Within TM, IrGa in P63/mmc, No. 194 is found to have a unit cell volume (Z = 2) of 62.36 Å³ and a volume per atom of 15.59 Å³. purple gold (AuAl2) was studied in SevenNet-l3i5 (machine-learned potential), where its unit cell volume (12 atoms) equals 222.8 Å³. V3Al in Cmcm, No. 63 was studied in DFT-r2SCAN, where its unit cell volume (16 atoms) equals 219.1 Å³. Within DFT-r2SCAN, zincblende hafnium carbide in F-43m, No. 216 is found to have a unit cell volume of 126.6 Å³ and a number of formula units Z of 4. Within rVV10, C11H6ClO3P in P-1, No. 2 is found to have a cell volume of 488.0 Å³, a number of formula units Z of 2 and a volume per atom of 11.09 Å³. SiGeO4 in Cmmm was studied in SevenNet-0+D3(BJ) (machine-learned potential), where its unit-cell volume equals 104.6 Å³ and its number of formula units Z equals 2. NaBiTe2 in R3m, No. 160 was studied in DFT-PBEsol, where its unit cell volume (hexagonal axes, 12 atoms) equals 479.4 Å³ and its volume per atom equals 39.95 Å³. TiMoSi2 in Pmm2, No. 25 was studied in DFT-PBE, where its volume of the unit cell equals 59.05 Å³, its number of formula units Z equals 1 and its volume per atom equals 14.76 Å³. Within r2SCANh, ordered Ba0.875Ca0.125Cu2O2 in I-42m, No. 121 is found to have a cell volume of 1279 Å³ and a number of atoms in the cell of 80. Within DFT-r2SCAN, MgCo6As4 in P-6m2, No. 187 is found to have a unit cell volume of 141.2 Å³ and a number of formula units Z of 1. Within DFT-r2SCAN, MnCoRu4Sn2 in P4/mmm is found to have a unit cell volume (8 atoms) of 119.1 Å³ and a volume per atom of 14.89 Å³. L12 TiPt3 in Pm-3m, No. 221 was studied in MEAM (force field), where its volume of the conventional unit cell equals 61.34 Å³ and its number of atoms in the cell equals 4. MgP4 (magnesium tetraphosphide) in P21/c, No. 14 was studied in DFT-PBEsol, where its conventional cell volume (Z = 2) equals 193.0 Å³. Ga3BiO7 in R3m, No. 160 was studied in GFN1-xTB (tight binding), where its cell volume V (hexagonal axes) equals 433.5 Å³ and its number of formula units Z equals 3. Within DFT (LDA), TiPtSe4 in P2/m, No. 10 is found to have a conventional cell volume (Z = 1) of 122.8 Å³. As2Te2Se in P21/c, No. 14 was studied in r2SCAN+rVV10, where its unit cell volume (20 atoms) equals 579.6 Å³. Within PET-OMAD-S (machine-learned potential), ilmenite-type cadmium metastannate is found to have a unit cell volume (hexagonal axes) of 390.3 Å³, a number of atoms in the cell of 30 and a volume per atom of 13.01 Å³. Within PET-OMat-S (machine-learned potential), Pb3SnSeS3 in Cm, No. 8 is found to have a unit-cell volume of 436.7 Å³ and a number of atoms in the cell of 16. Sr4In2S5 in R-3m, No. 166 was studied in DFT-r2SCAN, where its unit cell volume (hexagonal axes, 33 atoms) equals 904.2 Å³. CaAg2GeSi in I4mm, No. 107 was studied in r2SCAN+D3(BJ)-ATM, where its unit cell volume (Z = 2) equals 194.0 Å³ and its volume per atom equals 19.40 Å³. Within r2SCAN+rVV10, hexagonal cadmium telluride in P63mc, No. 186 is found to have a cell volume (4 atoms) of 139.0 Å³. SrAlF5 in I4/m was studied in DFT-r2SCAN, where its unit-cell volume equals 1426 Å³, its number of atoms in the cell equals 112 and its volume per atom equals 12.73 Å³. Within SevenNet-l3i5 (machine-learned potential), PdPt4 in C2/m is found to have a cell volume of 156.5 Å³, a number of atoms in the cell of 10 and a volume per atom of 15.65 Å³. Pd5Cd in P4/mmm was studied in DFT-PBEsol, where its cell volume (Z = 1) equals 91.03 Å³. CsKHfMoN4 in P213, No. 198 was studied in DFT-r2SCAN, where its volume of the unit cell (32 atoms) equals 644.5 Å³. hR24-tungsten triboride was studied in HISS+SOC, where its unit cell volume (hexagonal axes, Z = 6) equals 215.1 Å³. Within DFT-r2SCAN, SmRe4Si2 in P42/mnm, No. 136 is found to have a unit cell volume of 226.2 Å³ and a number of atoms in the cell of 14. Within PET-MAD-S 1.6 (machine-learned potential), Cs2RbRhCl6 in Fm-3m is found to have a volume of the unit cell of 1270 Å³ and a number of atoms in the cell of 40. Within r2SCAN+rVV10, CuSbS2 in Pnma is found to have a unit cell volume of 355.8 Å³, a number of formula units Z of 4 and a volume per atom of 22.24 Å³. Al2NP in R3m, No. 160 was studied in SCAN+rVV10, where its unit cell volume (hexagonal axes, 12 atoms) equals 178.7 Å³. Within DFT-r2SCAN, Bi5Sb3O14 in P-1 is found to have a conventional cell volume (Z = 1) of 339.1 Å³. Rb2Ce2MgS6 in C2/m was studied in r2SCAN+rVV10, where its cell volume equals 637.3 Å³ and its number of formula units Z equals 2.